With r2SCAN, we obtain for HgCdP4 (space group Pc) a cell volume V of 278.8 Å³, a number of formula units Z of 2 and a volume per atom of 23.23 Å³.